With DFT (LDA), we obtain for Rb₂TiF₆ (Fm3̄m, cubic) a formation energy from the elements of -3.46 eV per atom.